DFT results

| Formula | Space group | Case | Method | Remark | Result |
|---|---|---|---|---|---|
| ZnVO3 | Pnma | - | r2SCAN+U | - | rms displacement at 298 K (O, a) 0.074 Å; rms displacement at 298 K (O, b) 0.079 Å; rms displacement at 298 K (O, c) 0.073 Å |
| YbPtGa | Pnma | - | r2SCAN meta-GGA | - | computed band gap with spin-orbit coupling 0.00 eV |
| LaYPdAg | Amm2 | - | r2SCAN meta-GGA | - | mean Bader basin volume (La) 23.9 Å³; mean Bader basin volume (Y) 18.1 Å³; mean Bader basin volume (Pd) 30.3 Å³; mean Bader basin volume (Ag) 29.1 Å³ |
| CuGa3As2Te2 | P-4m2 | As_{Te} defect, in the growth that favours it most | r2SCAN+rVV10 with HSE06 band edges | - | formation energy with Fermi level at valence band top (charge 0) 0.62 eV; formation energy with Fermi level at valence band top (charge -1) 0.65 eV |
| AgAuTeSe3 | P21/m | - | r2SCAN+rVV10 | - | electrons per atom (filled shells, Ag 4d) 9.8; band centre from the Fermi level (filled shells, Ag 4d) -4.06 eV; electrons per atom (filled shells, Au 5d) 9.4; band centre from the Fermi level (filled shells, Au 5d) -5.10 eV; electrons per atom (filled shells, Te 5s) 1.9; band centre from the Fermi level (filled shells, Te 5s) -11.56 eV |
| AcHgO6I | P312 | +1.5% biaxial strain in the (0001) plane | MACE-MPA-0 (machine-learned potential) | - | volume 16.3 Å³ per atom |
| PtSbP | P213 | - | r2SCAN meta-GGA | - | field gradient Vzz (Sb) 10.9 ×10²¹ V/m²; field gradient's asymmetry (Sb) 0.00; quadrupole coupling size (Sb) 143 MHz; highest NQR line (Sb) 42.8 MHz; field gradient Vzz (P) 1.49 ×10²¹ V/m²; field gradient's asymmetry (P) 0.00 |
| La3ZnAlS7 | P63 | holes | r2SCAN with spin–orbit coupling | - | highest power factor over relaxation time (300 K) 7.1 ×10¹⁰ W/(m K² s); highest power factor over relaxation time (600 K) 17 ×10¹⁰ W/(m K² s); highest power factor over relaxation time (900 K) 22 ×10¹⁰ W/(m K² s) |
| SrCaZnSbAs | Cmc21 | - | r2SCAN+rVV10 shifted to the HSE06 gap | - | refractive index at 589 nm (along a) 4.14; refractive index at 589 nm (along b) 3.72; refractive index at 589 nm (along c) 3.72 |
| ZrSe2Cl2 | P-1 | - | PET-OMAD-S+D3(BJ) (machine-learned potential) | - | lowest optical phonon at the zone centre (negative if imaginary) 69.79 cm⁻¹ |
| TaHfCN | R3m | - | DFT (PBEsol) | - | resistivity from phonons at 300 K (along c) 23.90 μΩ cm; electron-phonon coupling constant λ 0.652; electrons' mean free path at 300 K 5.260 nm |
| Zr4Fe3Rh | Pmmm | - | r2SCAN meta-GGA | - | log moment slope with log volume 3.60; hydrostatic bulk modulus 116 GPa |
| Sc2GeTe | P63/mmc | +3.6% uniaxial strain along [11-20] | DFT (PBEsol) | - | lowest optical phonon at the zone centre (negative if imaginary) 76.85 cm⁻¹ |
| Ba2TaO4 | I4/mmm | - | r2SCAN+rVV10 | - | shear modulus 19.9 GPa; Young's modulus 50.9 GPa; Poisson ratio 0.28; density 5.76 g/cm³; hydrostatic bulk modulus 22.5 GPa; universal anisotropy index 48 |
| Fr2KV3F12 | R-3 | - | r2SCAN+U | - | computed band gap 1.80 eV |
| SrTeSe2 | Pmn21 | - | HSE06 hybrid DFT | - | computed least direct gap 1.73 eV; computed band gap with spin-orbit coupling 1.29 eV; computed least direct gap with spin-orbit coupling 1.63 eV |
| Hf2AlSi2 | Immm | dilute Co solute | r2SCAN meta-GGA | it replaces Al; with a chemical potential of -0.01 eV for the replaced atom | heat of solution from its element -1.29 eV |
| Ag2ZnPbTe4 | I-42m | at 3 GPa | optB88-vdW | - | density of states within about 0.2 eV of the Fermi level 0.395 states/eV per atom |
| In4BAs5 | Imm2 | - | r2SCAN meta-GGA | - | density 5.596 g/cm³; mean distance to the nearest neighbour 2.423 Å; lattice constant a 4.112 Å; lattice constant b 20.73 Å; lattice constant c 5.880 Å; mean distance from the B site to its 4 nearest neighbours 2.217 Å |
| Zr3Rh2Pd | P4/mmm | - | r2SCAN meta-GGA | - | interband ε2 (3 eV) 8.5; interband ε2 (5 eV) 12 |
| Li2PaF6 | P-31m | - | r2SCAN meta-GGA | - | energy above hull 0.0 meV/atom; cohesive energy 5.37 eV/atom; density 5.45 g/cm³; formation energy with spin-orbit coupling -3.723 eV/atom |
| HfTaSn (101) | I4/mmm | terminated by Sn over Ta | r2SCAN meta-GGA | - | work function 4.68 eV |
| Sr2Nb5O9 | P4/mmm | - | r2SCAN meta-GGA | - | elastic constant (C11) 434 GPa; elastic constant (C12) 95.9 GPa; elastic constant (C13) 98.6 GPa; elastic constant (C33) 338 GPa; elastic constant (C44) 80.5 GPa; elastic constant (C66) 104 GPa |
| AcScTeO6 | P312 | - | HSE12+SOC | - | computed smallest direct gap 5.233 eV |
| AgCuIn2Te2Se2 | C2 | - | r2SCAN+rVV10 | - | mean phonon frequency (Ag) 78 cm-1; mean phonon frequency (Cu) 116 cm-1; mean phonon frequency (In) 117 cm-1; mean phonon frequency (Te) 114 cm-1; mean phonon frequency (Se) 146 cm-1 |
| Cs3Ga2F9 | P63/mmc | - | r2SCAN meta-GGA | - | elastic constant (C11) 46.2 GPa; elastic constant (C12) 23.9 GPa; elastic constant (C13) 14.1 GPa; elastic constant (C33) 35.0 GPa; elastic constant (C44) 12.3 GPa |
| ScTiFeCo | F-43m | - | r2SCAN meta-GGA | - | bulk modulus 124 GPa |
| KBaHgBi | F-43m | - | r2SCAN+rVV10 | - | distance to the next valence band 0.50 eV |
| Cd2MgS2Se | Imm2 | - | DFT (PBEsol) | - | lowest optical phonon at the zone centre (negative if imaginary) 52.17 cm⁻¹; mean lattice thermal conductivity at 300 K 7.417 W/(m K); mean lattice thermal conductivity at 300 K with a single isotope of each element 7.609 W/(m K) |
| Rb6O2Te | Fm-3m | - | r2SCAN meta-GGA | - | net moment 0.00 μB per atom |
| La2Ag3In4Al | P-4m2 | - | r2SCAN meta-GGA | - | states at the Fermi level 0.44 per eV per atom |
| Co8Al | I4/mmm | - | r2SCAN meta-GGA | - | vibrational free energy (50 K) 41 meV/atom; vibrational free energy (100 K) 39 meV/atom; vibrational free energy (200 K) 27 meV/atom; vibrational free energy (298 K) 4 meV/atom; vibrational free energy (600 K) -106 meV/atom; vibrational free energy (1000 K) -310 meV/atom |